DFT results

Y2Sc2Zr2BeB11 (P-6m2), spin-orbit: if heavy / linear response in r2SCAN / λe-ph: 0.39
Ba2Nb5O9 (P4/mmm) / linear response in r2SCAN / λe-ph: 0.21